r2SCAN+rVV10, harmonic run on ClIn [I-42m] finished: band-edge frequency ratio f_upper/f_lower of the first phononic bandgap calculated with r2SCAN (1 if no gap exists) = 1, E_ZPE (r2SCAN) = 16.0 meV per atom, r2SCAN phonon entropy S_ph(298 K) = 103.2 J/(mol K); vs measured: ClIn (P213): standard entropy = 22.7 cal/(mol K) (298 K)
r2SCAN, harmonic run on SrF2 [Pnma] finished: band-edge frequency ratio f_upper/f_lower of the first phononic bandgap calculated with r2SCAN (1 if no gap exists) = 1, E_ZPE (r2SCAN) = 39.7 meV per atom, r2SCAN phonon entropy S_ph(298 K) = 84.3 J/(mol K); vs measured: SrF2 (Fm-3m): standard entropy = 82.1 J/(mol K) (298 K)
r2SCAN, harmonic run on CdIn2GeN4 [Pmn21] finished: band-edge frequency ratio f_upper/f_lower of the first phononic bandgap calculated with r2SCAN (1 if no gap exists) = 1.11, E_ZPE (r2SCAN) = 66.4 meV per atom, r2SCAN phonon entropy S_ph(298 K) = 170.4 J/(mol K)
r2SCAN, harmonic run on Cu2SeSiTe2 [Cmc21] finished: band-edge frequency ratio f_upper/f_lower of the first phononic bandgap calculated with r2SCAN (1 if no gap exists) = 1.42, E_ZPE (r2SCAN) = 29.1 meV per atom, r2SCAN phonon entropy S_ph(298 K) = 223.2 J/(mol K)
r2SCAN, harmonic run on La3Ta2N6 [I4/mmm] finished: band-edge frequency ratio f_upper/f_lower of the first phononic bandgap calculated with r2SCAN (1 if no gap exists) = 1.05, E_ZPE (r2SCAN) = 56.3 meV per atom, r2SCAN phonon entropy S_ph(298 K) = 272 J/(mol K)
r2SCAN, harmonic run on LiCu2Mn5Te8 [P-4m2] finished: band-edge frequency ratio f_upper/f_lower of the first phononic bandgap calculated with r2SCAN (1 if no gap exists) = 1.2, E_ZPE (r2SCAN) = 24.1 meV per atom, r2SCAN phonon entropy S_ph(298 K) = 682 J/(mol K)
r2SCAN, harmonic run on Ca2In3Sn3 [R-3m] finished: band-edge frequency ratio f_upper/f_lower of the first phononic bandgap calculated with r2SCAN (1 if no gap exists) = 1.5, E_ZPE (r2SCAN) = 17.7 meV per atom, r2SCAN phonon entropy S_ph(298 K) = 379.2 J/(mol K)
r2SCAN, harmonic run on cubic perovskite BaNbO3 [Pm-3m] finished: band-edge frequency ratio f_upper/f_lower of the first phononic bandgap calculated with r2SCAN (1 if no gap exists) = 1.03, E_ZPE (r2SCAN) = 57.3 meV per atom, r2SCAN phonon entropy S_ph(298 K) = 109.0 J/(mol K), r2SCAN octahedral tilt mode frequency (negative if imaginary) = 171 cm-1
r2SCAN, harmonic run on Zr2TaSi2 [P4/mbm] finished: band-edge frequency ratio f_upper/f_lower of the first phononic bandgap calculated with r2SCAN (1 if no gap exists) = 1.36, E_ZPE (r2SCAN) = 44.0 meV per atom, r2SCAN phonon entropy S_ph(298 K) = 128.5 J/(mol K)
r2SCAN, harmonic run on CaAlO(BO3) [Ccc2] finished: band-edge frequency ratio f_upper/f_lower of the first phononic bandgap calculated with r2SCAN (1 if no gap exists) = 1.09, E_ZPE (r2SCAN) = 96.0 meV per atom, r2SCAN phonon entropy S_ph(298 K) = 108.5 J/(mol K)
r2SCAN, harmonic run on NiRh2Zn3 [P-3m1] finished: band-edge frequency ratio f_upper/f_lower of the first phononic bandgap calculated with r2SCAN (1 if no gap exists) = 1, E_ZPE (r2SCAN) = 32.5 meV per atom, r2SCAN phonon entropy S_ph(298 K) = 189.6 J/(mol K)
r2SCAN+rVV10, harmonic run on Pb4SnTe5 [R-3m] finished: band-edge frequency ratio f_upper/f_lower of the first phononic bandgap calculated with r2SCAN (1 if no gap exists) = 1, E_ZPE (r2SCAN) = 13.3 meV per atom, r2SCAN phonon entropy S_ph(298 K) = 533 J/(mol K)
r2SCAN, harmonic run on Ag2O3Si [P212121] finished: band-edge frequency ratio f_upper/f_lower of the first phononic bandgap calculated with r2SCAN (1 if no gap exists) = 1.09, E_ZPE (r2SCAN) = 68.1 meV per atom, r2SCAN phonon entropy S_ph(298 K) = 153.0 J/(mol K); vs measured: standard entropy = 177.49 J/(mol K)
r2SCAN+rVV10, harmonic run on Y4S5 [I4/m] finished: band-edge frequency ratio f_upper/f_lower of the first phononic bandgap calculated with r2SCAN (1 if no gap exists) = 1.27, E_ZPE (r2SCAN) = 37.6 meV per atom, r2SCAN phonon entropy S_ph(298 K) = 261.9 J/(mol K)
r2SCAN, harmonic run on FeB-type HfSi [Pnma] finished: band-edge frequency ratio f_upper/f_lower of the first phononic bandgap calculated with r2SCAN (1 if no gap exists) = 1.91, E_ZPE (r2SCAN) = 44.0 meV per atom, r2SCAN phonon entropy S_ph(298 K) = 53.8 J/(mol K)
r2SCAN+rVV10, harmonic run on In2PbTe [I-42d] finished: band-edge frequency ratio f_upper/f_lower of the first phononic bandgap calculated with r2SCAN (1 if no gap exists) = 1.09, E_ZPE (r2SCAN) = 17.4 meV per atom, r2SCAN phonon entropy S_ph(298 K) = 202.8 J/(mol K)
r2SCAN+rVV10, harmonic run on CaNi3Zn2 [Cmmm] finished: band-edge frequency ratio f_upper/f_lower of the first phononic bandgap calculated with r2SCAN (1 if no gap exists) = 1, E_ZPE (r2SCAN) = 32.5 meV per atom, r2SCAN phonon entropy S_ph(298 K) = 189.6 J/(mol K)
r2SCAN, harmonic run on Ba2InPt2Zn [P-4m2] finished: band-edge frequency ratio f_upper/f_lower of the first phononic bandgap calculated with r2SCAN (1 if no gap exists) = 1.12, E_ZPE (r2SCAN) = 16.5 meV per atom, r2SCAN phonon entropy S_ph(298 K) = 296.4 J/(mol K)
r2SCAN, harmonic run on Mg2Pt [I4/mcm] finished: band-edge frequency ratio f_upper/f_lower of the first phononic bandgap calculated with r2SCAN (1 if no gap exists) = 1.07, E_ZPE (r2SCAN) = 34.0 meV per atom, r2SCAN phonon entropy S_ph(298 K) = 96.6 J/(mol K)
r2SCAN, harmonic run on Mg3BiN [Pm-3m] finished: band-edge frequency ratio f_upper/f_lower of the first phononic bandgap calculated with r2SCAN (1 if no gap exists) = 1.26, E_ZPE (r2SCAN) = 44.7 meV per atom, r2SCAN phonon entropy S_ph(298 K) = 133.5 J/(mol K)
r2SCAN, harmonic run on CaN2O2Zr2 [R-3m] finished: band-edge frequency ratio f_upper/f_lower of the first phononic bandgap calculated with r2SCAN (1 if no gap exists) = 1, E_ZPE (r2SCAN) = 65.8 meV per atom, r2SCAN phonon entropy S_ph(298 K) = 132.3 J/(mol K)
r2SCAN, harmonic run on AlCa3N3 [P21/c] finished: band-edge frequency ratio f_upper/f_lower of the first phononic bandgap calculated with r2SCAN (1 if no gap exists) = 1.04, E_ZPE (r2SCAN) = 63.1 meV per atom, r2SCAN phonon entropy S_ph(298 K) = 136.5 J/(mol K)
r2SCAN, harmonic run on HfIr4Sc3 [P4/mmm] finished: band-edge frequency ratio f_upper/f_lower of the first phononic bandgap calculated with r2SCAN (1 if no gap exists) = 1, E_ZPE (r2SCAN) = 29.6 meV per atom, r2SCAN phonon entropy S_ph(298 K) = 279.2 J/(mol K)
r2SCAN, harmonic run on cubic FOY [F-43m] finished: band-edge frequency ratio f_upper/f_lower of the first phononic bandgap calculated with r2SCAN (1 if no gap exists) = 1.08, E_ZPE (r2SCAN) = 56.6 meV per atom, r2SCAN phonon entropy S_ph(298 K) = 60.9 J/(mol K)
r2SCAN, harmonic run on AlNOZn [P3m1] finished: band-edge frequency ratio f_upper/f_lower of the first phononic bandgap calculated with r2SCAN (1 if no gap exists) = 1.04, E_ZPE (r2SCAN) = 79.6 meV per atom, r2SCAN phonon entropy S_ph(298 K) = 62.4 J/(mol K)
r2SCAN, harmonic run on BaCu2S2 [I4/mmm], element: Ba finished: band-edge frequency ratio f_upper/f_lower of the first phononic bandgap calculated with r2SCAN (1 if no gap exists) = 1.11, E_ZPE (r2SCAN) = 26.5 meV per atom, r2SCAN phonon entropy S_ph(298 K) = 195.0 J/(mol K), centroid of the Ba-projected phonon DOS calculated with r2SCAN = 80 cm-1, r²SCAN average force constant of barium = 59 N/m, one-dimensional root-mean-square displacement of barium at 0 K from r2SCAN = 0.0416 Å
r2SCAN, harmonic run on AsO5Ta [Cmc21] finished: band-edge frequency ratio f_upper/f_lower of the first phononic bandgap calculated with r2SCAN (1 if no gap exists) = 1.02, E_ZPE (r2SCAN) = 75.7 meV per atom, r2SCAN phonon entropy S_ph(298 K) = 137.2 J/(mol K)
harmonic phonons (r2SCAN, with PBEsol+U's Born charges) run on FeNaS2 [C2/c] finished: band-edge frequency ratio f_upper/f_lower of the first phononic bandgap calculated with r2SCAN (1 if no gap exists) = 1.24, E_ZPE (r2SCAN) = 36.1 meV per atom, r2SCAN phonon entropy S_ph(298 K) = 132.4 J/(mol K), isochoric heat capacity at 298 K from r2SCAN harmonic lattice dynamics = 90.8 J/(mol K)
r2SCAN+rVV10, harmonic run on KBaPdTaO6 [F-43m] finished: band-edge frequency ratio f_upper/f_lower of the first phononic bandgap calculated with r2SCAN (1 if no gap exists) = 1.23, E_ZPE (r2SCAN) = 60.4 meV per atom, r2SCAN phonon entropy S_ph(298 K) = 210 J/(mol K)
r2SCAN+rVV10, harmonic run on ScMgAl2 [P4/mmm] finished: band-edge frequency ratio f_upper/f_lower of the first phononic bandgap calculated with r2SCAN (1 if no gap exists) = 1, E_ZPE (r2SCAN) = 43.0 meV per atom, r2SCAN phonon entropy S_ph(298 K) = 98.0 J/(mol K)
r2SCAN+D4, harmonic run on GeSe [Cmcm] finished: band-edge frequency ratio f_upper/f_lower of the first phononic bandgap calculated with r2SCAN (1 if no gap exists) = 1, E_ZPE (r2SCAN) = 30.2 meV per atom, r2SCAN phonon entropy S_ph(298 K) = 76.0 J/(mol K); vs measured: GeSe (Pnma): standard entropy = 78.2 J/(mol K) (298 K)
r2SCAN, harmonic run on Si4Y2Zr3 [P21/c] finished: band-edge frequency ratio f_upper/f_lower of the first phononic bandgap calculated with r2SCAN (1 if no gap exists) = 1.12, E_ZPE (r2SCAN) = 39.6 meV per atom, r2SCAN phonon entropy S_ph(298 K) = 247.5 J/(mol K)